amorphous Fe56B16Si16P12 by r²SCAN (remark: a learned potential made the glass; this method failed its lab check) -> vibrational thermal conductivity at 300 K 0.77 W/(m K)
NaNpO4 (Cmmm) by r²SCAN -> energy of formation -2.54 eV per atom
diniobium carbide (Pnnm) by r²SCAN -> volume 14.0 Å³ per atom
Rh2CuSi (Fm-3m), Pd substituting for Rh, 1 in 16 by SG4 (remark: doubtful: it includes the strain energy of another functional's geometry) -> substitution energy 0.11 eV
Cu6TaVTe8 (P-4m2) by r²SCAN+rVV10 -> calculated band gap 0.82 eV
Mn6GeSi (P4/mmm) by r²SCAN -> resistivity times mean free path along worst axis 19.5 ×10⁻¹⁶ Ω m², spin polarisation of current -50 %
KNd2NbO6 (P21/c) by r²SCAN+rVV10 -> density 5.75 g/cm³, energy above competing phases 92 meV/atom
Cd4SSe3 (Pm), -1.6% isotropic strain within the (001) plane by GGA-PBEsol (remark: without LO-TO splitting) -> top optical phonon 270 cm⁻¹